Calculated properties

crystal & symmetry & functional & result \\
\hline
Pd$_5$MgCaP$_2$ & P4/mmm, No. 123 & r²SCAN & mean Bader atomic volume of calcium 12.2 Å³; mean Bader atomic volume of magnesium 5.6 Å³; mean Bader atomic volume of palladium 18.4 Å³; mean Bader atomic volume of phosphorus 16.0 Å³ \\
C$_2$H$_8$Br$_3$CdN & P2$_1$/c, No. 14 & r²SCAN+rVV10 & mean Bader atomic volume of nitrogen 10.4 Å³; mean Bader atomic volume of hydrogen 5.6 Å³; mean Bader atomic volume of cadmium 17.0 Å³; mean Bader atomic volume of carbon 9.6 Å³; mean Bader atomic volume of bromine 37.1 Å³ \\
ZnFe$_3$Ti$_2$ & P6$_3$/mmc, No. 194 & r²SCAN & mean Bader atomic volume of titanium 11.2 Å³; mean Bader atomic volume of iron 14.6 Å³; mean Bader atomic volume of zinc 14.3 Å³ \\
ScLa$_4$Te$_5$ & R$\bar{3}$m, No. 166 & r²SCAN+rVV10 & mean Bader atomic volume of lanthanum 24.7 Å³; mean Bader atomic volume of scandium 13.2 Å³; mean Bader atomic volume of tellurium 41.4 Å³ \\
ZnRuSc$_2$ & Fm$\bar{3}$m, No. 225 & r²SCAN & mean Bader atomic volume of scandium 10.9 Å³; mean Bader atomic volume of ruthenium 27.3 Å³; mean Bader atomic volume of zinc 19.7 Å³ \\
PtLa$_2$Ge & P2$_1$/m, No. 11 & r²SCAN & mean Bader atomic volume of lanthanum 23.3 Å³; mean Bader atomic volume of platinum 30.5 Å³; mean Bader atomic volume of germanium 29.8 Å³ \\
V$_2$ZnSrO$_7$ & P2$_1$/c, No. 14 & r²SCAN & mean Bader atomic volume of strontium 16.3 Å³; mean Bader atomic volume of zinc 9.9 Å³; mean Bader atomic volume of vanadium 7.5 Å³; mean Bader atomic volume of oxygen 15.2 Å³ \\
CuAgF$_5$ & C2/m, No. 12 & r²SCAN+U+rVV10 & mean Bader atomic volume of silver 16.8 Å³; mean Bader atomic volume of copper 7.1 Å³; mean Bader atomic volume of fluorine 14.1 Å³ \\
HgCu$_2$Br$_6$ & C2/c, No. 15 & r²SCAN+U+rVV10 & mean Bader atomic volume of copper 13.5 Å³; mean Bader atomic volume of mercury 24.7 Å³; mean Bader atomic volume of bromine 33.1 Å³ \\
Ni$_{21}$Ti$_2$B$_6$ & Fm$\bar{3}$m, No. 225 & r²SCAN & mean Bader atomic volume of titanium 9.3 Å³; mean Bader atomic volume of nickel 10.4 Å³; mean Bader atomic volume of boron 7.1 Å³ \\
La2Ga2Si & C2/m & r²SCAN & mean Bader atomic volume of lanthanum 24.8 Å³; mean Bader atomic volume of gallium 25.2 Å³; mean Bader atomic volume of silicon 24.5 Å³ \\
HfZrRu2 & Fm-3m & r²SCAN & mean Bader atomic volume of hafnium 13.1 Å³; mean Bader atomic volume of zirconium 12.8 Å³; mean Bader atomic volume of ruthenium 21.2 Å³ \\
Y$_3$Ca$_3$N$_5$ & P$\bar{1}$, No. 2 & r²SCAN & mean Bader atomic volume of calcium 13.7 Å³; mean Bader atomic volume of yttrium 15.6 Å³; mean Bader atomic volume of nitrogen 19.6 Å³ \\
BiCdBF$_{10}$ & P2$_1$/c, No. 14 & r²SCAN & mean Bader atomic volume of bismuth 11.7 Å³; mean Bader atomic volume of cadmium 13.2 Å³; mean Bader atomic volume of boron 1.0 Å³; mean Bader atomic volume of fluorine 14.5 Å³ \\
HfInNiTe$_3$ & P2$_1$/m, No. 11 & r²SCAN+rVV10 & mean Bader atomic volume of nickel 14.4 Å³; mean Bader atomic volume of indium 27.5 Å³; mean Bader atomic volume of hafnium 14.7 Å³; mean Bader atomic volume of tellurium 35.1 Å³ \\
CaNiTiP$_3$O$_{12}$ & R3c, No. 161 & r²SCAN+U & mean Bader atomic volume of calcium 13.2 Å³; mean Bader atomic volume of nickel 7.8 Å³; mean Bader atomic volume of titanium 6.8 Å³; mean Bader atomic volume of phosphorus 2.8 Å³; mean Bader atomic volume of oxygen 15.7 Å³ \\
CaAuSi & Imm2 & r²SCAN & mean Bader atomic volume of calcium 13.0 Å³; mean Bader atomic volume of gold 27.2 Å³; mean Bader atomic volume of silicon 19.8 Å³ \\
C12H20N4O12P4 & P-1 & r²SCAN+rVV10 & mean Bader atomic volume of carbon 9.6 Å³; mean Bader atomic volume of hydrogen 4.3 Å³; mean Bader atomic volume of phosphorus 3.0 Å³; mean Bader atomic volume of oxygen 17.4 Å³; mean Bader atomic volume of nitrogen 13.6 Å³ \\
SnAuBa$_2$Se$_5$ & Cmc2$_1$, No. 36 & r²SCAN+rVV10 & mean Bader atomic volume of barium 26.4 Å³; mean Bader atomic volume of gold 27.3 Å³; mean Bader atomic volume of tin 17.7 Å³; mean Bader atomic volume of selenium 31.6 Å³ \\
TiTl$_2$Br$_5$Cl & I4mm, No. 107 & r²SCAN+rVV10 & mean Bader atomic volume of thallium 30.7 Å³; mean Bader atomic volume of titanium 8.8 Å³; mean Bader atomic volume of bromine 32.4 Å³; mean Bader atomic volume of chlorine 28.7 Å³ \\
CdCeFrTe$_3$ & Cmcm, No. 63 & r²SCAN+rVV10 & mean Bader atomic volume of francium 44.6 Å³; mean Bader atomic volume of cerium 22.7 Å³; mean Bader atomic volume of cadmium 22.9 Å³; mean Bader atomic volume of tellurium 49.2 Å³ \\
SnPdCe & P$\bar{6}$2m, No. 189 & r²SCAN & mean Bader atomic volume of cerium 21.5 Å³; mean Bader atomic volume of palladium 23.4 Å³; mean Bader atomic volume of tin 25.2 Å³ \\
RbLiScF5 & C2/c & r²SCAN & mean Bader atomic volume of rubidium 25.5 Å³; mean Bader atomic volume of lithium 3.3 Å³; mean Bader atomic volume of scandium 8.1 Å³; mean Bader atomic volume of fluorine 17.4 Å³ \\
Rh$_4$HfLa$_2$As$_3$ & P$\bar{4}$m2, No. 115 & r²SCAN & mean Bader atomic volume of lanthanum 20.8 Å³; mean Bader atomic volume of hafnium 14.8 Å³; mean Bader atomic volume of rhodium 19.5 Å³; mean Bader atomic volume of arsenic 18.9 Å³ \\